cubic BaNbO3, Ti_Nb center, 25% Ti doping by PBEsol+DMFT => largest screened d-shell local moment in the paramagnetic phase 0.231 μB, max. instantaneous d moment 1.476 μB
lead monoxide [P4/nmm] by HSE06 => formation enthalpy -1.1 eV per atom; vs lab value: formation enthalpy -219.2 kJ/mol (red form)
N2 O1 Si1 Ti1 [I4mm] by r2SCAN+rVV10 => formation enthalpy -1.8 eV per atom
Ga1 Ni4 Sn1 [Pmc21] by r2SCAN => ε2^inter(3 eV) 8.6, ε2^inter(5 eV) 11